Calculated properties

| formula | space group | method | result |
|---|---|---|---|
| SnSi5Ge6 | C2 | r²SCAN | volume of the unit cell 537.1 Å³; number of atoms in the cell 24 |
| Ba₂SrV₂O₆ | I4/mmm | PBE+U | unit cell volume 339.5 Å³; number of formula units Z 2 |
| wurtzite aluminium nitride | - | r²SCAN | unit cell volume 41.61 Å³; number of atoms in the cell 4; volume per atom 10.40 Å³ |
| ZrSn₃S₈ | P3̄m1 | PBE+D3(BJ) | unit cell volume 268.2 Å³; number of formula units Z 1 |
| In₃AlP₃Sb | Cm | r²SCAN | volume of the conventional unit cell 421.8 Å³; number of formula units Z 2; volume per atom 26.36 Å³ |
| WMoVCrC₂ | P4mm | MACE-MPA-0 (machine-learned potential) | cell volume V 66.50 Å³; number of atoms in the cell 6 |
| CsNaHg₂S₃ | Pmm2 | r2SCAN+rVV10 | volume of the conventional unit cell 189.0 Å³; number of formula units Z 1 |
| MgTaNbO6 | P3 | GGA-PBE | unit cell volume 108.2 Å³; number of atoms in the cell 9; volume per atom 12.02 Å³ |